Calculations on BiTiRuO6 in P312 with r2SCAN and HSE06 yield a position of the strongest infrared absorption band of 390 cm-1, an intensity of the strongest IR band of 5895 km/mol, a total IR intensity of 16885 km/mol and a highest polar LO phonon frequency of 716 cm-1.

Calculations on a Tl substitutional on In (Tl_In) in cesium indium chloride (Cs2InCl5) in #107 (1 in 4) with DD-r2SCANH yield a theoretical largest energy gap near the Fermi level of 5.803 eV and a theoretical energy gap between occupied and unoccupied states of 5.803 eV.

With DFT (r2SCAN), we obtain for the Au-Al-Bi compound AuAlBi in #129 an electric field gradient Vzz at Al of 0.37 ×10²¹ V/m², a η of the EFG at Al of 0.00, an Al NQCC (absolute value) of 1.30 MHz, a maximum aluminum nuclear quadrupole resonance (NQR) frequency of 0.390 MHz, an electric field gradient Vzz at Bi of -18.8 ×10²¹ V/m² and a η of the EFG at Bi of 0.00.

With r2SCAN with HSE06 band edges, we obtain for Al on Sn's site in BiSnSbO6 in P-31c (in the growth that favours it most) (remark: further charges may be stable) a formation energy (charge 0, Fermi level at VBM) of 1.50 eV and a formation energy (charge -1, Fermi level at VBM) of 1.72 eV.

With hybrid DFT (HSE06), we obtain for tetragonal silicon disulfide in #122 (+0.8% biaxial strain in the (100) plane) a theoretical energy gap of 4.25 eV.

Calculations on In2Al3As3P2 in #44 with TPSSh yield a theoretical direct band gap of 1.828 eV.

With r2SCAN+rVV10 shifted to the HSE06 gap, we obtain for strontium lead sulfide (SrPb5S6) in #12 a theoretical absorption onset relative to the band gap of 0.21 eV, a lowest photon energy with direct absorption coefficient α_dir ≥ 10 μm⁻¹ of 2.33 eV, a coefficient of direct absorption for 589 nm light of 5.3 per μm and a maximum theoretical PV efficiency for a 0.5-micrometer-thick absorber (direct absorption only) of 25.5 %.

With DFT (r2SCAN), we obtain for the Th-Ru-Tl compound Th2Ru2Tl in #65 a ħω_p of 4.41 eV, an RMS Fermi velocity of 5.12 ×10⁵ m/s, a ρ0λ product of 13.6 ×10⁻¹⁶ Ω m², a smallest principal plasma frequency of 2.84 eV, a largest principal plasma frequency of 5.41 eV and a best-axis ρλ of 9.53 ×10⁻¹⁶ Ω m².

With DFT (r2SCAN), we obtain for Sc2GaGeO2 in P-4m2 (spin-orbit: if heavy) an electrical resistivity due to phonon scattering at 300 K in the direction of highest conductivity (r²SCAN plus any spin-orbit coupling correction) of 16.57 micro-ohm cm, a ratio of worst-direction to best-direction resistivity in r2SCAN, after any SOC correction of 29.14, a ρph(77 K) from Ziman's formula (r2SCAN, with any SOC correction) of 4.21 micro-ohm cm, a (1/ρ)(dρ/dT) of the phonon-limited resistivity at 300 K in r2SCAN with any SOC correction of 0.362 % per K, a τ_Drude (300 K, r2SCAN, SOC-corrected where applicable) of 5.4 fs and a r2SCAN plasma energy including any spin-orbit correction of 6.08 eV.

With DFT (r2SCAN), we obtain for a (110)-oriented filled beta-manganese Mo3Co2N surface (half a layer of Mo2N2 termination above Mo) a workfunction of 4.16 eV.

Calculations on Sc6C2I11 in #2 with hybrid DFT (HSE06) yield a theoretical Eg^dir of 1.27 eV and a theoretical electronic band gap Eg with SOC included of 1.27 eV.

Calculations on zirconium monotelluride in #129 with r2SCAN+rVV10 yield an average net Bader charge per Zr atom of 1.09 e and an average net Bader charge per Te atom of -1.09 e.

With hybrid DFT (HSE06), we obtain for barium scandium oxide (Ba2Sc2O5) in #12 a lowest Γ-point phonon frequency excluding acoustic modes (imaginary reported as negative) of 83.01 cm-1.

Calculations on Sc6Ge2SiSe3 in #12 with DFT (r2SCAN) yield a V/N of 20.8 Å^3/atom.

Calculations on Ca3GaAlSn2 in Imm2 with DFT (r2SCAN) yield an electric field gradient Vzz at Ga of -4.54 ×10²¹ V/m², a η of the EFG at Ga of 0.01, a Ga NQCC (absolute value) of 18.8 MHz, a maximum gallium nuclear quadrupole resonance (NQR) frequency of 9.39 MHz, an electric field gradient Vzz at Al of -1.49 ×10²¹ V/m² and a η of the EFG at Al of 0.42.

Calculations on the P4/mmm MnPt(001)/Fm-3m Au(100) interface with r2SCAN+rVV10 yield an interfacial work of separation of 3.84 J m⁻², a smallest cross-interface atomic separation of 2.77 Å and a work function of MnPt minus that of Au of -0.900 eV.

Calculations on tungsten molybdenum boride (WMoB2) in #109 with DFT (r2SCAN) yield an ε′(633 nm) of -3.5 and an imaginary dielectric function ε2(633 nm) of 31.

Calculations on K2USnTe4 in P2/m with r2SCAN+rVV10 yield an average net Bader charge per K atom of 0.79 e, an average net Bader charge per U atom of 1.78 e, an average net Bader charge per Sn atom of 0.77 e and an average net Bader charge per Te atom of -1.04 e.

With DFT (r2SCAN), we obtain for strontium nickel oxide (Sr2NiO4) in #227 a TC of 105 K, a T_MFA of 166 K, a θCW of 166 K and a magnon bandwidth W of 41 meV.

With r2SCAN+rVV10, we obtain for Rb3NdHo2Te6 in C2/m a ΔE(VB1–VB2) of 0.00 eV.

Calculations on β-germanium nitride with DFT (r2SCAN) yield a mean linear CTE at 300 K of 1.7 ppm/°C, a mean αL (300–1000 K) of 3.1 ppm/°C, a fully quasi-harmonic thermal expansion coefficient at 300 K of 1.7 ppm/°C, a thermodynamic Gruneisen parameter (300 K) of 0.44, a rate of pressure rise with temperature at constant volume at 300 K of 0.97 MPa/K and a zero-point volume expansion of 0.63 % of volume.

Calculations on magnesium rhodium antimonide (Mg2Rh3Sb) in #65 with DFT (r2SCAN) yield a DOS(EF) of 0.40 per eV per atom.

With DFT (r2SCAN), we obtain for zirconium tin oxide (Zr3Sn5O16) in #65 (temperature: 300) a κph ∥ c (300 K, BTE, r2SCAN) of 36.47 W m⁻¹ K⁻¹.

Calculations on Ag(111) on a HfO2(−111) (baddeleyite type) substrate with r2SCAN+rVV10 (remark: this method failed a lab check: a work of adhesion's change between two substrates) yield an interfacial work of separation of 0.75 J m⁻², a Wad (capped at 2γ_metal) of 0.75 J m⁻² and a contact angle (CA) of 113 degrees.